Simulation summary

DFT (r2SCAN) run on Ga₄BaO₇ (P6₃/m) finished: density = 5.73 g/cm³, energy above competing phases = -6 meV/atom, cohesive energy = 5.09 eV/atom
DFT (r2SCAN) run on spinel CdAl2O4 (Fd-3m) finished: density = 5.22 g/cm³, energy above competing phases = 28 meV/atom, cohesive energy = 5.49 eV/atom
DFT (r2SCAN) run on IrSnNa₂O₆ (P2₁/c) finished: density = 6.64 g/cm³, energy above competing phases = 55 meV/atom, cohesive energy = 4.36 eV/atom
DFT (r2SCAN) run on Ti₂SiN (P6₃/mmc) finished: density = 4.68 g/cm³, energy above competing phases = 59 meV/atom, cohesive energy = 6.02 eV/atom, states at Fermi level = 0.32 per eV per atom
r2SCAN+U run on VScZnO₄ (C2/m) finished: density = 4.76 g/cm³
r2SCAN+D3(BJ) run on Al₂SSe₂ (C2/m) finished: density = 3.599 g/cm³, mean distance to the nearest neighbour = 2.352 Å, lattice constant a = 19.61 Å, lattice constant b = 3.659 Å, lattice constant c = 6.276 Å, β of the conventional cell = 90.52 °
DFT (r2SCAN) run on BiPtMgLi (F-43m) finished: density = 9.846 g/cm³, mean distance to the nearest neighbour = 2.878 Å, lattice constant a = 6.647 Å, mean distance from the Bi site to its 8 nearest neighbours = 2.878 Å
r2SCAN+rVV10 run on Sr3PdH4O (P4/mmm) finished: density = 4.96 g/cm³, energy above competing phases = 161 meV/atom, cohesive energy = 3.52 eV/atom, states at Fermi level = 0.41 per eV per atom
DFT (r2SCAN) run on Fe₂Ba₃O₆ (I4/mmm) finished: density = 6.02 g/cm³, energy above competing phases = -16 meV/atom, cohesive energy = 5.37 eV/atom
DFT (r2SCAN) run on NbRuO₄ (C2/m) finished: density = 6.40 g/cm³, cohesive energy = 6.04 eV/atom, states at Fermi level = 0.193 per eV per atom
DFT (r2SCAN) run on Sn2IrO6 (P42/mnm) finished: density = 8.30 g/cm³, energy above competing phases = 63 meV/atom, cohesive energy = 4.91 eV/atom
DFT (PBEsol) run on Na2Li2BaP2 (R-3m) finished: density = 2.810 g/cm³, mean distance to the nearest neighbour = 2.797 Å, lattice constant a = 4.497 Å, lattice constant c = 26.23 Å, mean distance from the Ba site to its 14 nearest neighbours = 3.428 Å
r2SCAN+rVV10 run on a-(SnO₂)₀.₅₉(MgO)₀.₂₁(SiO₂)₀.₂ (remark: a learned potential made the glass) finished: density = 5.22 g/cm³
DFT (r2SCAN) run on Nb6VGe (Pm-3) finished: density = 8.24 g/cm³, energy above competing phases = 10 meV/atom, cohesive energy = 6.09 eV/atom, states at Fermi level = 0.67 per eV per atom
r2SCAN+rVV10 run on InSr₂SbP (P2₁/m) finished: density = 4.52 g/cm³
DFT (r2SCAN) run on AuO (P2₁/c) finished: density = 11.99 g/cm³, energy above competing phases = 11 meV/atom, cohesive energy = 3.24 eV/atom